Computed values

r2SCAN predicts that orthorhombic CdAu$_{2}$GeS$_{4}$ (space group Pna2$_{1}$, No. 33) has a unit cell volume (Z = 4) of 778.6 Å³.
PBEsol predicts that rhombohedral strontium calcium oxide (SrCa$_{3}$O$_{4}$) (space group R$\bar{3}$m, No. 166) has a unit cell volume (hexagonal axes) of 345.9 Å³, a number of atoms in the cell of 24 and a volume per atom of 14.41 Å³.